Calculated properties

r²SCAN+U shifted to the HSE06 gap run on ordered Zr₀.₅Ti₀.₅F₃ [R3̄m] finished: direct absorption at 589 nm = 14 per μm, efficiency of an ideal solar cell 0.5 μm thick by direct absorption = 14.5 %
r²SCAN shifted to the HSE06 gap run on Ra₂CmRuO₆ [Fm3̄m] finished: direct absorption at 589 nm = 17 per μm, efficiency of an ideal solar cell 0.5 μm thick by direct absorption = 23.7 %
r²SCAN+U shifted to the HSE06 gap run on Sr₂TaWO₆ [Fm3̄m] finished: direct absorption at 589 nm = 5.5 per μm, efficiency of an ideal solar cell 0.5 μm thick by direct absorption = 3.6 %
r²SCAN+rVV10 shifted to the HSE06 gap run on Dy₂CdTe₄ [Fd3̄m] finished: direct absorption at 589 nm = 1.6 per μm, efficiency of an ideal solar cell 0.5 μm thick by direct absorption = 10.7 %